Computed values

Calculations on a neutral missing germanium atom (VGe) in olivine-type MgCaGeO4 (Ge-rich regime) with DFT-r2SCAN yield a ΔM_net of 0.0 μB.